monoclinic TiMn2Tl2Se4 (#12) by r2SCAN meta-GGA => volume of the unit cell 438.3 Å³, number of atoms in the cell 18
tetragonal Ga2ZnS4 (#111) by r2SCAN meta-GGA => volume of the unit cell 145.0 Å³, number of atoms in the cell 7
PbH4 (I-43m) by HSE06+D3 (remark: doubtful: two programs disagree under rev-vdW-DF2) => volume of the unit cell (Z = 2) 189.2 Å³
tetragonal Pt12Mn3Ta (#123) by r2SCAN meta-GGA => volume of the unit cell 242.2 Å³, number of atoms in the cell 16, volume per atom 15.14 Å³
Mn3RuH (P4/mmm) by r2SCAN meta-GGA => volume of the unit cell 57.70 Å³, number of atoms in the cell 5, volume per atom 11.54 Å³
wurtzite BSb by DFT (PBE) => volume of the unit cell (4 atoms) 73.40 Å³
monoclinic Ni5Ag4 (#12) by DFT (PBEsol) => volume of the unit cell (Z = 2) 237.6 Å³
rhombohedral Cr2Ti2HfN5 (#166) by DFT (PBEsol) (remark: not the ground state) => volume of the unit cell (hexagonal axes) 280.7 Å³, number of formula units Z 3